compound & symmetry & functional & unit-cell volume [Å³] & number of atoms in the cell \\
\hline
NiAs-type MnSe & P63/mmc & PBE & 76.72 & 4 \\